First-principles data

We ran DFT-r2SCAN on Ca6As3O2 in I4/mmm and found that its Ca 3d contribution to N(EF) in states per eV per Ca atom is 0.12, its As 4s contribution to N(EF) in states per eV per As atom is 0.002, its As 4p contribution to N(EF) in states per eV per As atom is 1.22 and its O 2p contribution to N(EF) in states per eV per O atom is 0.089.